First-principles data

hybrid DFT (HSE06) gives SnY6S4 (Cmcm, orthorhombic) a bandgap calculated with spin–orbit coupling (SOC) of 0.00 eV.

r2SCAN+rVV10 gives IrBa3 (Cmmm, orthorhombic) a bandgap calculated with spin–orbit coupling (SOC) of 0.00 eV.

DFT (r2SCAN) gives Sn5Cu6Ca3 (Immm, orthorhombic) a bandgap calculated with spin–orbit coupling (SOC) of 0.00 eV.

DFT (r2SCAN) gives TaNb6Ge (R-3m) a bandgap calculated with spin–orbit coupling (SOC) of 0.00 eV.

DFT (r2SCAN) gives WTi2MgPb4O12 (I4/mmm, tetragonal) a bandgap calculated with spin–orbit coupling (SOC) of 2.18 eV.

r2SCAN+rVV10 gives Ta2SnTe4 (P21/c, monoclinic) a bandgap calculated with spin–orbit coupling (SOC) of 0.00 eV.

r2SCANh gives IrTa7Nb7ReO40 (Cm) a bandgap calculated with spin–orbit coupling (SOC) of 1.78 eV and a ΔE vs. competing phases of 92 meV atom⁻¹.

DFT (r2SCAN) gives CuPt4PdFe2 (P4mm, tetragonal) a bandgap calculated with spin–orbit coupling (SOC) of 0.00 eV.

DFT (r2SCAN) predicts that AlPt5Hf (P4/mmm, tetragonal) has a bandgap calculated with spin–orbit coupling (SOC) of 0.00 eV.

hybrid DFT (HSE06) predicts that a randomly substituted solid solution of Cu0.125Ag0.875GaSe2 (I-42d, tetragonal) has a bandgap calculated with spin–orbit coupling (SOC) of 1.33 eV and a calculated bowing parameter b of the energy gap of 0.35 eV.

DFT (r2SCAN) gives Sn3Hf5Se (P63/mcm, hexagonal) a bandgap calculated with spin–orbit coupling (SOC) of 0.00 eV.

DFT (r2SCAN) gives Al2CuTa3C (Fd-3m, cubic) a bandgap calculated with spin–orbit coupling (SOC) of 0.00 eV.